Simulation summary

| Formula | Space group | Theory | Result |
|---|---|---|---|
| spodumene (LiAlSi2O6) | - | rigid-ion Morse (force field) | volume of the unit cell (40 atoms) 390.2 Å³; volume per atom 9.754 Å³ |
| TiGeO3 | R-3, no. 148 | r²SCAN+U+rVV10 | volume of the unit cell (hexagonal axes, 30 atoms) 414.9 Å³; volume per atom 13.83 Å³ |
| TiTa3O8 | P2/m, no. 10 | DFT-PBEsol | volume of the unit cell 136.7 Å³; number of atoms in the cell 12; volume per atom 11.39 Å³ |
| Pb3CdSe2Te2 | R-3m, no. 166 | GFN1-xTB (tight binding) | volume of the unit cell (hexagonal axes) 665.0 Å³; number of formula units Z 3 |
| Cs2LiAs | Cmcm, no. 63 | r²SCAN+rVV10 | volume of the unit cell 582.9 Å³; number of atoms in the cell 16; volume per atom 36.43 Å³ |
| ZrPdGe | P-62m, no. 189 | DFT-PBEsol | volume of the unit cell (9 atoms) 151.1 Å³ |
| KNa2B3O6 | C2/c, no. 15 | DFT-r2SCAN | volume of the unit cell 573.1 Å³; number of atoms in the cell 48; volume per atom 11.94 Å³ |
| KNaZn2BiSb | Cm, no. 8 | DFT-PBEsol | volume of the unit cell (Z = 2) 340.5 Å³ |
| Ti4Fe3Rh4Sn4 | P-43m, no. 215 | DFT-r2SCAN | volume of the unit cell 238.8 Å³; number of atoms in the cell 15 |
| CoNi4Si10 | I4/mmm, no. 139 | DFT-r2SCAN | volume of the unit cell (30 atoms) 383.6 Å³ |
| RbKAuSb | Ama2, no. 40 | DFT-r2SCAN | volume of the unit cell (16 atoms) 576.7 Å³; volume per atom 36.04 Å³ |
| MnNi2 | I4/mmm, no. 139 | r²SCAN+rVV10 | volume of the unit cell 67.08 Å³; number of atoms in the cell 6; volume per atom 11.18 Å³ |
| CePt | Cmcm, no. 63 | RPBE | volume of the unit cell 194.9 Å³; number of formula units Z 4 |
| Au2CdSnTe4 | I-42m, no. 121 | PET-MAD-S 1.6 (machine-learned potential) | volume of the unit cell (Z = 2) 532.4 Å³ |
| Bi5SbAs6 | Cm | PET-OMAD-S (machine-learned potential) | volume of the unit cell (24 atoms) 650.9 Å³ |
| NaBaI3 | P21/c | r²SCAN+rVV10 | volume of the unit cell (20 atoms) 885.8 Å³; volume per atom 44.29 Å³ |
| YPdAl5 | P4/mmm, no. 123 | r²SCAN+rVV10 | volume of the unit cell (Z = 1) 126.7 Å³; volume per atom 18.10 Å³ |
| RhIn3 | Pnma, no. 62 | DFT-r2SCAN | volume of the unit cell 332.5 Å³; number of formula units Z 4 |
| Rh4As4TeSe3 | R3, no. 146 | DFT-PBEsol | volume of the unit cell (hexagonal axes, 36 atoms) 642.7 Å³ |
| La4Pd12Cu | Im-3m | DFT-r2SCAN | volume of the unit cell 629.0 Å³; number of atoms in the cell 34 |
| ordered Al0.5In0.5Se | Cm, no. 8 | DFT-r2SCAN | volume of the unit cell (8 atoms) 186.8 Å³; volume per atom 23.35 Å³ |
| Pb2ZrNbO6 | I4mm, no. 107 | DFT-PBEsol | volume of the unit cell 276.5 Å³; number of atoms in the cell 20 |
| Cs2Rb7Br9 | Amm2 | r²SCAN+rVV10 | volume of the unit cell (Z = 2) 1659 Å³ |
| SiSn | Pm-3m | DFT-r2SCAN | volume of the unit cell 42.29 Å³; number of formula units Z 1 |